* KRbLi2Cd2O4 [Cm]: DFT-PBEsol (remark: doubtful) ε_∞ (isotropic average) 4.183, isotropically averaged refractive index n(λ → ∞) 2.045